First-principles data

When monoclinic C₆H₄CuN₂O₁₀ in C2/c is calculated with r2SCAN+rVV10, the elastic constant C44 is 16.3 GPa, the elastic constant C55 is 24.8 GPa, the elastic constant C66 is 8.2 GPa, the elastic constant C15 is 22.6 GPa, the elastic constant C25 is 2.3 GPa and the elastic constant C35 is 9.4 GPa.
We ran r2SCAN+U on monoclinic Sr₂UVO₆ in P2₁/c and found that its electron mass parallel to the b-axis is 3.8 mₑ and its m_e* along a is 3.9 mₑ.
When the (001) surface of Y3Co in Pnma (ending in Co over Y) is calculated with DFT-r2SCAN, the direction-averaged surface stress (tensile positive) is -0.3 N/m.
When La2Mg6Ag in C2/m is calculated with DFT-r2SCAN, the principal EFG component V_zz at the La site is -5.73 ×10²¹ V/m², the asymmetry parameter η of the La EFG tensor is 0.47, the La quadrupolar coupling constant C_Q (absolute value) is 28.5 MHz, the position of the highest-frequency peak in the lanthanum NQR spectrum is 5.98 MHz, the principal EFG component V_zz at the Ag site is -5.97 ×10²¹ V/m² and the asymmetry parameter η of the Ag EFG tensor is 0.39.
When tetragonal Ca₂MnNi₃As₄ in P4̄m2 is calculated with DFT-r2SCAN, the bulk modulus B_0 is 96 GPa.
When monoclinic Sr₃La₂Ge₄ in P2₁/c is calculated with DFT-r2SCAN, the first-neighbor distance r(Ge–Ge) is 2.57 Å, the shortest La–Ge distance is 3.05 Å and the shortest Sr–Ge distance is 3.25 Å.
We ran DFT-r2SCAN on monoclinic Sr₂LaNpO₆ in P2₁/c and found that its formation energy relative to the convex hull is 20 meV per atom, its atomization energy per atom is 6.28 eV atom⁻¹, its density is 6.62 g/cc and its spin-orbit-corrected formation energy per atom is -3.408 eV atom⁻¹.
We ran DFT-r2SCAN on a rhenium substitutional on gallium in hexagonal YGaO₃ in P6₃cm (1 in 6) and found that its ΔE_sub is 3.92 eV.